Calculated properties

Crystal  Symmetry  System  Method  Remark  Result
tetragonal MnNaAs  P4/nmm, no. 129  -  r²SCAN  -  mean onsite force constant of the sodium atoms 31 N/m; mean onsite force constant of the manganese atoms 107 N/m; mean onsite force constant of the arsenic atoms 110 N/m
Pm(BH4)3  Fm-3c  -  r²SCAN  4f levels left out  energy above the hull (EAH) 0.0 meV atom⁻¹; density 1.74 g/cm3
rhombohedral In2CoLa6C  R-3, no. 148  -  r²SCAN  -  zz component of the C electric-field-gradient tensor in its principal axis system -0.09 ×10²¹ V/m²; η of the EFG at C 0.00
TiAsS4  P2/m  sheet, 2 layers  r²SCAN+D3(BJ)  -  energy of cleavage 0.37 J/m²
trigonal Cu3FrSeS  P3m1, no. 156  -  r²SCAN+rVV10  -  energy above the hull (EAH) 46 meV atom⁻¹; density 5.11 g/cm3; DFT+SOC formation energy -0.505 eV per atom
monoclinic VK2P2S7  C2/m, no. 12  -  r²SCAN+rVV10  -  energy above the hull (EAH) 0.0 meV atom⁻¹; cohesive energy 3.88 eV per atom; density 2.37 g/cm3
Cr2MnSi  Immm  -  r²SCAN with spin–orbit coupling  -  orbital magnetic moment of manganese with spins along the a axis 0.014 μB
monoclinic Cd2Mg2SSe3  Cm, no. 8  -  HLE16  -  hole effective mass (harmonic mean over directions) 0.648 m₀
tetragonal Mn2CaO4  I41/a, no. 88  -  r²SCAN+U  -  net magnetization 1.14 μ_B/atom
HfSn4S3Se7  P3m1  -  HSE  -  calculated largest E_g near the Fermi energy 0.921 eV; calculated gap between the highest occupied and lowest unoccupied levels 0.921 eV
tetragonal Co2MgO4  P4122, no. 91  temperature: 300  r²SCAN  without scattering by spins  κ_L along the highest-κ direction at 300 K (r2SCAN, BTE) 32.76 W/(m K); mean κ_lat at 300 K with no phonon–isotope scattering (r2SCAN phonon BTE) 31.28 W/(m K); phononic thermal conductivity κ_ph parallel to the crystallographic a axis at 300 K from the BTE at the r2SCAN level 30.24 W/(m K); r2SCAN lattice thermal conductivity κ_L in the b direction at 300 K from the phonon Boltzmann equation 30.24 W/(m K); c-axis κ_lat at 300 K from first-principles Boltzmann transport (r²SCAN) 32.76 W/(m K)
zinc-blende InP  -  C_i diffusion, neutral charge state, unpaired electrons: 2  HSE  If the spin changes on the way, to 0 unpaired electrons, the barrier in r2SCAN could be as low as 1.05 eV; If the spin changes on the way, to 0 unpaired electrons, the barrier in HSE06 could be as low as 1.12 eV  migration barrier in all three dimensions 1.32 eV
cubic CrBa2SbO6  Fm-3m, no. 225  -  r²SCAN+U  -  mean onsite force constant of the barium atoms 140 N/m; mean onsite force constant of the chromium atoms 248 N/m; mean onsite force constant of the antimony atoms 538 N/m; mean onsite force constant of the oxygen atoms 171 N/m
K3ScCl6  P21/c  -  r²SCAN+rVV10  -  energy above the hull (EAH) 0.0 meV atom⁻¹; cohesive energy 3.92 eV per atom; density 2.28 g/cm3
diamond (C)  -  substitutional phosphorus adjacent to substitutional nitrogen  r²SCAN  -  minimum energy found with respect to the nearest pair for charge +2 and defect–defect distance 2.52 Å 0.26 eV; minimum energy found with respect to the nearest pair for charge +2 and defect–defect distance 2.95 Å 0.09 eV; minimum energy found with respect to the nearest pair for charge +2 and defect–defect distance 3.56 Å -0.03 eV
Y3NbRu4  P4/mmm  -  HSEsol  -  calculated E_gap 0.00 eV
Sc6In2B  Fm-3m  -  r²SCAN  -  net magnetization 0.00 μ_B/atom
HfNb2Mo  Immm  -  r²SCAN  -  N_5d(E_F) of Hf in states/(eV·Hf atom) 0.72; N_4d(E_F) of Nb in states/(eV·Nb atom) 0.99; N_4d(E_F) of Mo in states/(eV·Mo atom) 0.81
triclinic NbF  P-1, no. 2  -  r²SCAN  -  net magnetization 0.00 μ_B/atom
cubic Al6Sr4O12Te  I-43m, no. 217  -  r²SCAN  -  root-mean-square displacement of Sr along one axis at 298 K 0.109 Å; root-mean-square displacement of Al along one axis at 298 K 0.074 Å; root-mean-square displacement of O along one axis at 298 K 0.107 Å; root-mean-square displacement of Te along one axis at 298 K 0.148 Å
monoclinic BaAs2O6  C2/c, no. 15  electrons  HSE06 with spin–orbit coupling  -  maximum power factor divided by relaxation time at 300 K 2.9 ×10¹⁰ W/(m K² s); maximum power factor divided by relaxation time at 600 K 7.8 ×10¹⁰ W/(m K² s); maximum power factor divided by relaxation time at 900 K 13 ×10¹⁰ W/(m K² s)
triclinic C16H22Br6F2Sb2Sn  P-1, no. 2  -  r²SCAN+D3(BJ)  -  G_VRH 3.98 GPa; VRH-averaged elastic modulus E 10.42 GPa; ν_H 0.309
P63/mmc Ta2AlC(0001) on P63/mmc MoSe2(0001)  -  -  r²SCAN+rVV10  -  minimum interfacial distance 2.63 Å; interface dipole 0.689 eV
Ba5V3O12Cl  P63/m  -  r²SCAN  -  energy offset between the first and second valence bands 0.00 eV